Calculations on SrCu4In2 [I4/mcm] with DFT (r2SCAN) yield a bare Drude plasma energy of 4.55 eV, a minimum principal-axis bare plasma energy ħω_p,min of 4.32 eV, a lowest-energy plasmon of 10.97 eV, a negative of the ratio of the real to the imaginary part of the permittivity at 633 nm of 0.21, a total solar absorptance of an opaque surface of 36 % and a visible light transmission (VLT) through a 10 nm film of 30 %.
Calculations on IrPd<sub>3</sub>Ge<sub>4</sub> [#6] with DFT (r2SCAN) yield a bare Drude plasma energy of 3.92 eV, a minimum principal-axis bare plasma energy ħω_p,min of 2.94 eV, a lowest-energy plasmon of 18.42 eV, a total solar absorptance of an opaque surface of 46 %, a visible light transmission (VLT) through a 10 nm film of 22 % and a spectral width of the indefinite-permittivity range of 0.00 eV.
With r²SCAN+rVV10, we obtain for Sn<sub>4</sub>Sb<sub>2</sub>AsSe [#42] a bare Drude plasma energy of 5.34 eV, a minimum principal-axis bare plasma energy ħω_p,min of 4.53 eV, a lowest-energy plasmon of 15.19 eV, a negative of the ratio of the real to the imaginary part of the permittivity at 633 nm of 0.24, a total solar absorptance of an opaque surface of 30 % and a visible light transmission (VLT) through a 10 nm film of 13 %.
With DFT (r2SCAN), we obtain for YZr<sub>8</sub> [#139] a bare Drude plasma energy of 4.50 eV, a minimum principal-axis bare plasma energy ħω_p,min of 4.28 eV, a lowest-energy plasmon of 7.94 eV, a negative of the ratio of the real to the imaginary part of the permittivity at 633 nm of 0.34, a total solar absorptance of an opaque surface of 36 % and a visible light transmission (VLT) through a 10 nm film of 26 %.